Computed values

rock-salt MgS in Fm-3m (at 10 GPa) was studied in PET-MAD-S 1.6 (machine-learned potential), where its lattice thermal conductivity at 300 K, averaged over x, y and z equals 45.02 W/m·K and its lattice thermal conductivity (κxx + κyy + κzz)/3 at 300 K with one isotope per element equals 49.33 W/m·K.